Computed values

| Crystal | Symmetry | Functional | Remark | Result | experiment |
|---|---|---|---|---|---|
| tetragonal NbTaSi₂As₂ | P4mm | r2SCAN | - | energy above hull 0.0 meV/atom; cohesive energy 5.51 eV/atom; states at Fermi level 0.22 per eV per atom; unenhanced Sommerfeld coefficient 3.06 mJ/(mol K²); density 8.23 g/cm³; formation energy with spin-orbit coupling -0.595 eV/atom | - |
| hexagonal Zn₂NiSr₂P₃ | P6₃/mmc | r2SCAN | - | energy above hull 40 meV/atom; cohesive energy 3.54 eV/atom; states at Fermi level 0.27 per eV per atom; unenhanced Sommerfeld coefficient 5.12 mJ/(mol K²); density 4.71 g/cm³ | - |
| orthorhombic Zn₄Cu₄Y₃ | Immm | r2SCAN | - | energy above hull 38 meV/atom; cohesive energy 3.38 eV/atom; states at Fermi level 0.61 per eV per atom; unenhanced Sommerfeld coefficient 15.7 mJ/(mol K²); density 6.53 g/cm³ | - |
| monoclinic GaCuPd | C2/m | r2SCAN | - | energy above hull 87 meV/atom; cohesive energy 3.96 eV/atom; states at Fermi level 0.32 per eV per atom; unenhanced Sommerfeld coefficient 2.25 mJ/(mol K²); density 9.75 g/cm³ | - |
| tetragonal PdTi₂ZrO | I4/mcm | PBEsol+DMFT | - | electronic heat capacity coefficient γ 13.890 mJ/(mol K²) | - |
| Ca2Ni3RuGe4 | P-4m2 | r2SCAN | - | energy above hull 14 meV/atom; cohesive energy 4.54 eV/atom; states at Fermi level 0.40 per eV per atom; unenhanced Sommerfeld coefficient 9.4 mJ/(mol K²); density 6.55 g/cm³ | - |
| Nb2CSe2 | R-3m | PBEsol+DMFT | - | electronic heat capacity coefficient γ 2.860 mJ/(mol K²) | - |
| Te₃₈Sb₂₄Ge₂₃In₁₅ glass | - | r²SCAN+rVV10 | a learned potential made the glass | vibrational entropy at 300 K 5.65 k_B per atom; zero-point energy 19.6 meV/atom | - |
| chalcopyrite cadmium germanium diarsenide (CdGeAs2) | I-42d | r²SCAN+rVV10 | - | vibrational entropy (50 K) 22.8 J/(mol K); vibrational entropy (100 K) 56.8 J/(mol K); vibrational entropy (200 K) 110.4 J/(mol K); vibrational entropy (298 K) 146.8 J/(mol K); vibrational entropy (600 K) 214.4 J/(mol K); vibrational entropy (1000 K) 264.8 J/(mol K) | standard entropy 164.1 J/(mol K) |
| cubic AgPd₆Ba₁₂ | Im-3 | r2SCAN | - | energy above hull 44 meV/atom; cohesive energy 3.13 eV/atom; states at Fermi level 0.48 per eV per atom; unenhanced Sommerfeld coefficient 21.7 mJ/(mol K²); density 5.22 g/cm³ | - |
| LaMg11Al | C2/m | r2SCAN | - | energy above hull 12 meV/atom; cohesive energy 2.11 eV/atom; states at Fermi level 0.37 per eV per atom; unenhanced Sommerfeld coefficient 11.4 mJ/(mol K²); density 2.36 g/cm³ | - |
| tetragonal Ga₂NbZrSb₂ | P4mm | PBEsol+DMFT | - | electronic heat capacity coefficient γ 8.610 mJ/(mol K²) | - |